Computed values

trimagnesium diphosphide [P-3m1] / r2SCANh / calculated E_g (direct) 3.00 eV / density ρ 2.31 g cm⁻³ / formation energy ΔE_cp relative to the most competing phases 38 meV/atom [experiment: Mg3P2 (Ia-3): band gap = 1.6 eV (approximate value); Mg3P2 (anti-Mn2O3 type, Ia-3): density = 2.06 g/cm³ (298 K)]
InGa3Sn2 [Cmcm] / r²SCAN / plasma energy ħω_p 8.03 eV / rms band velocity at the Fermi level 12.1 ×10⁵ m/s / bulk resistivity × electron mean free path 9.62 ×10⁻¹⁶ Ω m² / min. plasma freq. 6.68 eV / ω_p,max 10.13 eV / figure of merit ρλ along the optimal transport axis 6.43 ×10⁻¹⁶ Ω m²
HfV4B2 [Cmmm] / r²SCAN / average Bader volume of Hf 12.5 Å^3 / average Bader volume of V 11.9 Å^3 / average Bader volume of B 11.8 Å^3
U2Ir2In [P4/mbm] / r²SCAN / U-6d N(E_F) per eV per U atom 0.42 / U-5f N(E_F) per eV per U atom 1.56 / Ir-5d N(E_F) per eV per Ir atom 0.25 / In-5s N(E_F) per eV per In atom 0.031 / In-5p N(E_F) per eV per In atom 0.22
MgMnBr4 [P2/m] / r2SCAN+U+rVV10 / calculated E_g (monolayer) 3.84 eV
ZrFe4Al [F-43m] / r2SCAN + spin-orbit coupling / Zr orbital moment for magnetization along the a axis -0.017 μB / Fe orbital moment for magnetization along the a axis 0.042 μB / Al orbital moment for magnetization along the a axis 0.002 μB
Mo2Ag2CuAl3 [P4mm] / EAM (force field) / compression modulus 96 GPa
CaMgB14 [Imma], V_B, Wyck. 8h, x/a = 0, y/b = 0.14, z/c = 0.38, allowed chemical potentials that minimize the defect's E_f / r2SCAN with HSE06 band edges / formation energy at the VBM for charge state +3 1.89 eV / formation energy at the VBM for charge state +2 2.20 eV / formation energy at the VBM for charge state +1 2.87 eV / formation energy at the VBM for charge state 0 3.92 eV / formation energy at the VBM for charge state -1 5.37 eV / formation energy at the VBM for charge state -2 6.97 eV
Ca2AlCrO5 [Ima2], T/K = 300 / r2SCAN+U / a-axis lattice thermal conductivity 4.5 W/m·K / lattice thermal conductivity along the b axis 5.2 W/m·K / lattice thermal conductivity κ_l in the c direction 5.3 W/m·K
K9Fe2O7 [P2_13] / r2SCAN+U / average Bader volume of K 19.2 Å^3 / average Bader volume of Fe 12.6 Å^3 / average Bader volume of O 18.5 Å^3
Ca2TiMoO6 [P-1] / r2SCAN+U / RMS atomic displacement (Mo, a axis, 298 K) 0.053 Å / root mean square displacement (RMSD) of Mo along the crystallographic b axis at 298 K 0.052 Å / rms displacement of Mo along c at 298 K 0.050 Å / RMS atomic displacement (O, a axis, 298 K) 0.077 Å / root mean square displacement (RMSD) of O along the crystallographic b axis at 298 K 0.079 Å / rms displacement of O along c at 298 K 0.080 Å
Y2Mn2O7 [Fd-3m] / HSE / calculated E_g (direct) 2.78 eV / density ρ 5.52 g cm⁻³ / formation energy ΔE_cp relative to the most competing phases -21 meV/atom
C20H10La2O18 [P-1] / r2SCAN+rVV10 shifted to the HSE06 gap / lowest photon energy with direct absorption coefficient α_dir ≥ 1 μm⁻¹ 3.82 eV / calculated absorption onset energy minus bandgap 0.00 eV / lowest photon energy with direct absorption coefficient α_dir ≥ 10 μm⁻¹ 3.88 eV / absorption coefficient at 589 nm from direct transitions 0.00 per μm / ideal solar cell efficiency η (thickness L = 0.5 μm, direct absorption) 0.2 %
ScHfIrPd [F-43m] / HSE / lowest Γ-point phonon frequency excluding acoustic modes (imaginary reported as negative) 84.31 cm^-1
Sc3TlB [Pm-3m] / r²SCAN / Drude plasma energy 2.9 eV / v_F,rms 0.29 ×10⁶ m/s / logarithmic average phonon frequency ω_log 19 meV / α²F(ω)/ω-weighted RMS phonon energy 31 meV / λ⟨ω²⟩ 560 meV² / phonon energy at 50% of the integrated e-ph coupling strength λ 19 meV
Hf2Ni12P7 [P-6] / r²SCAN / single-crystal elastic constant C11 320 GPa / single-crystal elastic constant C12 171 GPa / single-crystal elastic constant C13 151 GPa / single-crystal elastic constant C33 306 GPa / single-crystal elastic constant C44 81.6 GPa